Simulation summary

beta-copper(I) tetraiodomercurate(II) [I-42m, tetragonal] | DFT-PBE | unit-cell volume (14 atoms): 489.3 Å³
Pt2Ga3 [P-3m1, trigonal] | DFT-PBEsol | unit cell volume: 81.37 Å³ | number of formula units Z: 1 | volume per atom: 16.27 Å³
Co3RuNi4Si4 [Cc, monoclinic] | DFT-r2SCAN | cell volume (Z = 4): 523.0 Å³ | volume per atom: 10.89 Å³
MnCuNi2Al4 [P4/mmm, tetragonal] | DFT-r2SCAN | volume of the unit cell (Z = 1): 99.93 Å³
Zn2Pb2AsP2Sb [C2, monoclinic] | DFT-PBEsol | cell volume V: 419.2 Å³ | number of formula units Z: 2 | volume per atom: 26.20 Å³
Ba2Br3Cl [P-4m2, tetragonal] | r2SCAN+rVV10 | volume of the conventional unit cell (6 atoms): 217.4 Å³
Sc4S4TeSe [C2/m, monoclinic] | PET-MAD-S 1.6 (machine-learned potential) | unit cell volume: 482.8 Å³ | number of atoms in the cell: 20
(NH4)2CdW6(S2)6S2Cl12 [R-3, rhombohedral] | HSE06+D3 | conventional cell volume (hexagonal axes, Z = 3): 2608 Å³